Calculated properties

formula, symmetry, functional, remark, mixing energy relative to Pb and Cd in the Fm-3m structure [meV atom⁻¹]
Pb3Cd, Pm-3m, WC, doubtful: it includes the strain energy of another functional's geometry, 46.13